First-principles data

Zn(NO₃)₂·2H₂O (space group #14), p-type conduction by HSE06 + SOC → Seebeck coefficient α for a doping density of 1e+18/cm³ at room temperature 647 μV K⁻¹, Seebeck coefficient α for a doping density of 1e+19/cm³ at room temperature 450 μV K⁻¹, Seebeck coefficient α for a doping density of 1e+20/cm³ at room temperature 258 μV K⁻¹, Seebeck coefficient α for a doping density of 1e+21/cm³ at room temperature 102 μV K⁻¹
olivine MgLiAsO₄ by DFT-r2SCAN → first-neighbor distance r(As–O) 1.67 Å, first-neighbor distance r(Mg–O) 2.05 Å, first-neighbor distance r(Li–O) 2.10 Å
CuEuOSe (space group #129) by DFT-r2SCAN → bare intraband plasma frequency ħω_p 1.38 eV, minimum unscreened plasma energy over polarizations 0.81 eV, energy of the lowest plasmon mode 1.15 eV, transparency window width above the plasmon energy 0.65 eV, opaque-surface solar absorptance α_sol 78 %, visible light transmission (VLT) through a 10 nm film 82 %
C₁₄H₁₆N₂OS (space group #4) by r2SCAN+rVV10 shifted to the HSE06 gap → refractive index extrapolated to infinite wavelength 1.78, high-frequency dielectric constant ε∞ 3.15, n at 589 nm 1.83, long-wavelength birefringence 0.160, Δn at 589 nm 0.209, constringence 16
Zr₂HfC₂ (space group #166) by r2SCAN-L (remark: doubtful: it includes the strain energy of another functional's geometry) → enthalpy of formation -0.88 eV/atom
RbCe(SO₄)₂·H₂O (space group #14) by r2SCAN+U → elastic stiffness constant C44 20.0 GPa, elastic stiffness constant C55 23.5 GPa, elastic stiffness constant C66 17.8 GPa, elastic stiffness constant C15 4.3 GPa, elastic stiffness constant C25 7.7 GPa, elastic stiffness constant C35 7.8 GPa
In₃ZnAu₄Sr₂ (space group #115) by DFT-r2SCAN → n(In 5p) per atom summed over filled states 2.7, normalized first moment of the occupied In 5p projected density of states about EF -2.71 eV
Co₂As₂O₇ (space group #2) by r2SCAN+U → largest spin magnetic moment in an atom-centered sphere 2.63 Bohr magnetons
Pt₂ZrS₂Se₄ (space group #156) by r2SCAN+rVV10 → D(E) averaged from about 0.4 eV below to about 0.4 eV above EF 0.131 states/eV per atom
IrNi₂Cr (space group #119) by DFT-r2SCAN → PDOS(EF) of chromium 3d orbitals per eV per atom of Cr 0.80, PDOS(EF) of nickel 3d orbitals per eV per atom of Ni 0.76, PDOS(EF) of iridium 5d orbitals per eV per atom of Ir 0.61
Ti₈CN₇ (space group #225), dilute limit of Co doping by DFT-r2SCAN (remark: it replaces Ti) → solution energy E_sol at solute saturation 1.57 eV, volume change -0.6 Å³ per solute atom, μ_solute 2.0 Bohr magnetons
LiEu2(CN2)I3 (space group Fd-3m) by DFT-r2SCAN → upper limit of the phonon spectrum 2072 cm^-1, average phonon frequency ⟨ω⟩ 282 cm^-1, Debye temperature from the mean phonon frequency 540 K, largest phonon band gap 727 cm^-1, zero-point energy 52.4 meV/atom, specific heat capacity at constant volume cV (T = 298 K) 0.262 J g⁻¹ K⁻¹